Measurements on LiAlB14 (Imma) find a density of 2.46 g/cm³ (orthorhombic, 300 K). At the DFT (r2SCAN) level, LiAlB14 (space group Imma) shows a shear modulus of elasticity of 200 GPa, a modulus of elasticity of 450 GPa, a Poisson's ratio (μ) of 0.13, a density of 2.51 g/cc, an inverse volume compressibility of 199 GPa and a universal anisotropy of 0.20.

At the r²SCAN+rVV10 level, BiAsS3 (space group P21/c) shows a shear modulus of elasticity of 17 GPa and a modulus of elasticity of 41 GPa.

According to DFT (r2SCAN), Y3PdN (space group Cmcm) has a shear modulus of elasticity of 21.7 GPa, a modulus of elasticity of 60.5 GPa, a Poisson's ratio (μ) of 0.39, a density of 6.13 g/cc, an inverse volume compressibility of 92.5 GPa and a universal anisotropy of 20.

According to DFT (r2SCAN), La4Ga2O (space group I4/mmm) has a shear modulus of elasticity of 25.1 GPa, a modulus of elasticity of 65.9 GPa, a Poisson's ratio (μ) of 0.32, a density of 6.06 g/cc, an inverse volume compressibility of 57.8 GPa and a universal anisotropy of 0.95.

At the DFT (r2SCAN) level, Ti4C3O (space group Cmmm) shows a shear modulus of elasticity of 189 GPa, a modulus of elasticity of 455 GPa, a Poisson's ratio (μ) of 0.21, a density of 5.05 g/cc, an inverse volume compressibility of 257 GPa and a universal anisotropy of 0.01.

At the DFT (r2SCAN) level, Sr4Ni3C5 (space group C2/m) shows a shear modulus of elasticity of 29.5 GPa, a modulus of elasticity of 78.1 GPa, a Poisson's ratio (μ) of 0.32, a density of 4.59 g/cc, an inverse volume compressibility of 73.5 GPa and a universal anisotropy of 2.5.

According to DFT-PBEsol, NdIr3B2 (space group P6/mmm) has a shear modulus of elasticity of 95 GPa and a modulus of elasticity of 254 GPa.

According to r²SCAN+rVV10, Y2GeCl2 (space group P-3m1) has a shear modulus of elasticity of 20.6 GPa, a modulus of elasticity of 51.0 GPa, a Poisson's ratio (μ) of 0.24, a density of 4.07 g/cc, an inverse volume compressibility of 27.5 GPa and a universal anisotropy of 1.6.